DFT results

Within RPA@r²SCAN, cubic ScAgZn2 (space group Fm-3m) is found to have an enthalpy of formation of -0.25 eV/atom.

Within linear response in r²SCAN, monoclinic Sc6Bi5Te (space group C2/m) is found to have an electron-phonon coupling constant λ of 0.14.